First-principles data

Q: What does HSE06 give for Ti3Si4C7 (R3m)?
A: The incompressibility is 203 GPa.